{"compound": "sodium titanium oxide Na₂Ti₂O₅", "space_group": "C2/m", "method": "DFT-HSE06", "unit cell volume [Å³]": 270.2, "number of atoms in the cell": 18}
{"compound": "niobium arsenide NbAs", "space_group": "I4₁md", "method": "SevenNet-l3i5 (machine-learned potential)", "unit cell volume [Å³]": 142.8, "number of atoms in the cell": 8}
{"compound": "sodium carbide NaC₃", "space_group": "P6₃/mmc", "method": "r²SCAN+rVV10", "unit cell volume (16 atoms) [Å³]": 244.5}
{"compound": "potassium strontium niobium oxide K₃Sr₂NbO₆", "space_group": "Fddd", "method": "DFT-r2SCAN", "volume of the unit cell [Å³]": 1539, "number of formula units Z": 8, "volume per atom [Å³]": 16.03}
{"compound": "Mn₄Ir₃Ga intermetallic", "space_group": "Pmmm", "method": "DFT-r2SCAN", "unit cell volume [Å³]": 111.3, "number of atoms in the cell": 8}
{"compound": "orthorhombic CuS", "space_group": "Cmcm", "method": "DFT-r2SCAN", "unit-cell volume [Å³]": 402.0, "number of atoms in the cell": 24, "volume per atom [Å³]": 16.75}
{"compound": "copper aluminum gallium selenide Cu₃Al₂GaSe₆", "space_group": "C2", "method": "PET-OMat-S+D3(BJ) (machine-learned potential)", "unit cell volume [Å³]": 481.8, "number of formula units Z": 2}
{"compound": "Co3Au", "space_group": "P3", "method": "DFT-r2SCAN", "cell volume (80 atoms) [Å³]": 1014}
{"compound": "α-Sn", "space_group": "Fd-3m", "method": "RPBE", "cell volume V (8 atoms) [Å³]": 304.4}
{"compound": "Nb₃Au₂ intermetallic", "space_group": "I4/mmm", "method": "r²SCAN+SOC", "conventional cell volume [Å³]": 176.3, "number of atoms in the cell": 10, "volume per atom [Å³]": 17.63}
{"compound": "GdMg7Rh2", "space_group": "P2/m", "method": "DFT-r2SCAN", "volume of the unit cell [Å³]": 204.0, "number of formula units Z": 1, "volume per atom [Å³]": 20.40}
{"compound": "ordered SrPt₄Sb₀.₅P₅.₅", "space_group": "P1", "method": "DFT-r2SCAN", "volume of the conventional unit cell [Å³]": 395.5, "number of atoms in the cell": 22}
{"compound": "titanium zinc silicide TiZn₃Si", "space_group": "P4/nmm", "method": "DFT-r2SCAN", "volume of the unit cell (10 atoms) [Å³]": 143.7}
{"compound": "cobalt nickel selenide CoNi₂Se₄", "space_group": "C2/m", "method": "DFT-PBEsol", "unit cell volume (Z = 2) [Å³]": 218.8}
{"compound": "barium zirconium titanium oxide Ba₃ZrTi₂O₉", "space_group": "P6₃/mmc", "method": "DFT-r2SCAN", "cell volume (30 atoms) [Å³]": 419.4}
{"compound": "CaZn2P2", "space_group": "P-3m1", "method": "revTPSS", "unit cell volume (Z = 1) [Å³]": 93.63}